Crystal	Space group	Case	Method	Remark	Result
La2Cu4GaSn3	#115	-	r2SCAN	-	spectral extent of optical hyperbolicity 0.00 eV; average interband contribution to Im(ε) in the 800–2500 nm range 23
Y4Te3Se4	#12	electrons as charge carriers	r²SCAN + spin-orbit coupling	-	Seebeck coefficient S at T = 600 K and doping concentration 1e+18 cm⁻³ -698 uV/K; Seebeck coefficient S at T = 600 K and doping concentration 1e+19 cm⁻³ -500 uV/K; Seebeck coefficient S at T = 600 K and doping concentration 1e+20 cm⁻³ -305 uV/K; Seebeck coefficient S at T = 600 K and doping concentration 1e+21 cm⁻³ -112 uV/K
BaBiCuSe3	#11	-	r²SCAN+rVV10 and r²SCAN	-	Fröhlich α (electrons) 1.35; electron polaron binding energy E_p 28 meV; Fröhlich electron-phonon coupling parameter for holes 3.19; binding energy E_pol of a hole polaron 67 meV; mean LO phonon frequency ω_LO 20 meV
W3MoS4O4	#6	-	r²SCAN+D3(BJ)	without LO-TO splitting	top zone-centre optical mode 643 1/cm